First-principles data

crystal	space group	case	theory	remark	result	observed
IrZrLiSi	F-43m	-	DFT (PBEsol)	-	lowest optical phonon at the zone centre (negative if imaginary) 193.0 cm⁻¹; mean electronic relative permittivity 16.55; long-wavelength refractive index (mean over directions) 4.069; birefringence (extraordinary less ordinary index) 0.000	-
SnSi5	Cmc2_1	-	DFT (LDA)	-	lowest optical phonon at the zone centre (negative if imaginary) 23.47 cm⁻¹	-
AlB2-type ScB2	-	+1.6% biaxial strain in the (0001) plane	DFT (LDA)	-	lowest optical phonon at the zone centre (negative if imaginary) 422.4 cm⁻¹	-
HfZr2VN4	P2/m	-	PET-OMat-S (machine-learned potential)	-	lowest optical phonon at the zone centre (negative if imaginary) -52.70 cm⁻¹	-
CsBiS2	R3m	-	DFT (PBEsol)	-	lowest optical phonon at the zone centre (negative if imaginary) 42.59 cm⁻¹; mean electronic relative permittivity 7.913; long-wavelength refractive index (mean over directions) 2.813	-
ordered ScTe0.5Se0.5	R-3m	-	PET-OMat-S (machine-learned potential)	-	lowest optical phonon at the zone centre (negative if imaginary) 113.3 cm⁻¹	-
CoAg3	I4/mmm	-	hybrid DFT (HSE06)	not the ground state; doubtful: differences from other cells or methods may come from unequal k-meshes, smearings or other settings	lowest optical phonon at the zone centre (negative if imaginary) 101.5 cm⁻¹	-
AlCo2Ge2	P-3m1	+2% biaxial strain in the (0001) plane, other dimensions held	PET-OMat-S (machine-learned potential)	-	lowest optical phonon at the zone centre (negative if imaginary) 130.8 cm⁻¹	-
GaHgBr	P3m1	-	rev-vdW-DF2	-	lowest optical phonon at the zone centre (negative if imaginary) 61.80 cm⁻¹	-
HfLa2MgO6	C2/m	-	MACE-MPA-0 (machine-learned potential)	-	lowest optical phonon at the zone centre (negative if imaginary) 60.68 cm⁻¹	-
B1 ZnO	-	-1% uniaxial strain along [001]	AM05	-	lowest optical phonon at the zone centre (negative if imaginary) 191.2 cm⁻¹	-
GaYMgO4	Imma	-	DFT (PBEsol)	-	lowest optical phonon at the zone centre (negative if imaginary) 66.94 cm⁻¹; mean electronic relative permittivity 3.973; mean lattice thermal conductivity at 300 K 6.933 W/(m K); mean lattice thermal conductivity at 300 K with a single isotope of each element 6.953 W/(m K); long-wavelength refractive index (mean over directions) 1.993	-
PtAu	P-6m2	-	DFT (r2SCAN)	-	lowest optical phonon at the zone centre (negative if imaginary) 106.2 cm⁻¹	-
ordered CdPbP1.5Sb0.5	C2	on the lattice of Cd2Sn2P3Sb	PET-OMat-S (machine-learned potential)	-	lowest optical phonon at the zone centre (negative if imaginary) 31.86 cm⁻¹	-
ordered Cs0.2Rb0.8Cl	Immm	-	r²SCAN+D4	-	lowest optical phonon at the zone centre (negative if imaginary) 33.91 cm⁻¹; mean electronic relative permittivity 2.275; long-wavelength refractive index (mean over directions) 1.508	-
scheelite-type VYO4	-	-2% uniaxial strain along [001]	DFT (PBEsol)	-	lowest optical phonon at the zone centre (negative if imaginary) 151.9 cm⁻¹; mean electronic relative permittivity 5.119; long-wavelength refractive index (mean over directions) 2.263; birefringence (extraordinary less ordinary index) -0.102	unstrained VYO4 (I41/amd): refractive index 1.97 (at 800 nm), size of the birefringence 0.2268 (single crystal, at 589 nm, positive uniaxial)